Simulation summary

NbPd6Sn (P4/mmm) by DFT (r2SCAN) → C11 264 GPa, C12 148 GPa, C13 146 GPa, C33 249 GPa, C44 78.9 GPa, C66 99.1 GPa